Calculations on AlIn (P4/mmm) with rSCAN yield a unit cell volume of 42.89 Å³ and a number of formula units Z of 1.
With PBEsol, we obtain for NiSn4 (I4/mmm) a unit cell volume (10 atoms) of 232.5 Å³ and a volume per atom of 23.25 Å³.